When beta-Sn3N4 in P63/m is calculated with SevenNet-l3i5 (machine-learned potential), the cell volume (14 atoms) is 243.3 Å³.
When monoclinic In₂O₆RbSb in C2/m is calculated with DFT (r2SCAN), the cell volume is 364.6 Å³ and the number of formula units Z is 2.
We ran r²SCAN+rVV10 on triclinic Cl₁₃Li₅Pb₂ in P1̄ and found that its cell volume is 453.4 Å³, its number of formula units Z is 1 and its volume per atom is 22.67 Å³.
When orthorhombic CaCuSr in Pnma is calculated with DFT (r2SCAN), the cell volume (Z = 4) is 412.3 Å³ and the volume per atom is 34.36 Å³.
We ran DFT (r2SCAN) on tetragonal AgCu₅Ru₂ in P4/mmm and found that its cell volume (Z = 1) is 102.8 Å³.
When tetragonal CoFe₄Pd₃ in P4/mmm is calculated with DFT-PBEsol, the cell volume (8 atoms) is 101.3 Å³ and the volume per atom is 12.66 Å³.
When monoclinic Ca₄S₄SeSr₂Te in C2 is calculated with DFT (r2SCAN), the cell volume (24 atoms) is 639.6 Å³ and the volume per atom is 26.65 Å³.
We ran r²SCAN+rVV10 on Ba9Bi3N2 in P-3m1 and found that its cell volume is 500.9 Å³ and its number of atoms in the cell is 14.
We ran DFT (r2SCAN) on monoclinic Ag₄GeHg₂S₂SiTe₆ in Cm and found that its cell volume is 946.6 Å³ and its number of formula units Z is 2.
We ran MACE-MPA-0 (machine-learned potential) on triclinic Al₃As₄GaMg₄O₄ in P1 and found that its cell volume is 275.5 Å³ and its number of formula units Z is 1.
When tetragonal Ga₂GeN₄Zn in I4̄ is calculated with hybrid DFT (HSE06), the cell volume (Z = 2) is 181.4 Å³.
We ran DFT (LDA) on rhombohedral CdTe₄Zn₃ in R3m and found that its cell volume (hexagonal axes) is 691.8 Å³, its number of formula units Z is 3 and its volume per atom is 28.82 Å³.